DFT results

DFT (r2SCAN) gives Ba6Au3Sn in P21/m, No. 11 an energy above the hull (EAH) of 65 meV/atom, a cohesive energy of 3.23 eV/atom, an electronic density of states at the Fermi level N(E_F) of 0.68 per eV per atom, a band-structure Sommerfeld coefficient γ_band of 16.1 mJ/(mol K²), a density of 5.94 g/cm^3 and an energy of formation including the spin-orbit interaction of -0.648 eV/atom. DFT (r2SCAN) predicts that Pd5Te in C2/m, No. 12 has an energy above the hull (EAH) of 0.0 meV/atom, a cohesive energy of 4.00 eV/atom, an electronic density of states at the Fermi level N(E_F) of 0.52 per eV per atom, a band-structure Sommerfeld coefficient γ_band of 7.38 mJ/(mol K²), a density of 11.25 g/cm^3 and an energy of formation including the spin-orbit interaction of -0.199 eV/atom. r2SCAN+rVV10 predicts that Co2Se2BrCl in Pmm2, No. 25 has an energy above the hull (EAH) of 112 meV/atom, a cohesive energy of 3.52 eV/atom, an electronic density of states at the Fermi level N(E_F) of 0.16 per eV per atom, a band-structure Sommerfeld coefficient γ_band of 2.28 mJ/(mol K²) and a density of 5.44 g/cm^3. DFT (r2SCAN) predicts that Sc3AgAu in Cmcm, No. 63 has an energy above the hull (EAH) of 80 meV/atom, a cohesive energy of 4.13 eV/atom, an electronic density of states at the Fermi level N(E_F) of 0.73 per eV per atom, a band-structure Sommerfeld coefficient γ_band of 8.60 mJ/(mol K²), a density of 7.06 g/cm^3 and an energy of formation including the spin-orbit interaction of -0.473 eV/atom.